According to r²SCAN+rVV10, C₁₁H₁₅Cl₆NO₃ (P2₁) has a volume of 11.4 Å³ per atom.
At the r²SCAN with HSE06 band edges level, aluminum substituting for tin in Cu₂BeSnSe₄ (I4̄) (in the growth environment that most promotes this defect) shows a formation energy with Fermi level at valence band top (charge 0) of 0.71 eV and a formation energy with Fermi level at valence band top (charge -1) of 0.77 eV.
At the MACE-MPA-0+D3(BJ) (machine-learned potential) level, Mg₂Cd₂S₃Te (R3m) shows a lowest optical phonon at the zone centre (negative if imaginary) of 26.55 cm⁻¹.
At the PET-OMat-S (machine-learned potential) level, Sr₅CaAl₄ (P4/mmm) shows a lowest optical phonon at the zone centre (negative if imaginary) of 37.90 cm⁻¹.
According to r²SCAN+rVV10, the (0001) surface of InGeSe (R-3m) (ending in Se over In) has an outer atoms move out from slab middle (Se) of 0.00 Å.
According to PBEsol+DMFT, tin substituting for tantalum in Heusler TaCo₂Al (1 of 8 replaced) has a largest lasting moment of a d shell in the paramagnet of 0.515 μB and a largest instantaneous moment of a d shell of 1.462 μB.
At the DFT (r2SCAN) level, the aluminum-scandium pair (Al_Zr–Sc_Hf) in HfZrO₄ (HZO) (Pc) (modeled as an ordered alloy) (remark: Al_Zr–Sc_Hf(+2) can rearrange into a lower defect; the host may rearrange around Al_Zr–Sc_Hf(+2); Al_Zr–Sc_Hf can rearrange into a lower defect) shows a metastable transition level above valence band (+2/+1) of 0.02 eV.
At the DFT (r2SCAN) level, Hf₂PdP₂ (P6₃/mmc) shows a reflectance (450 nm) of 49 %, a reflectance (550 nm) of 49 %, a reflectance (633 nm) of 51 % and a reflectance (650 nm) of 51 %.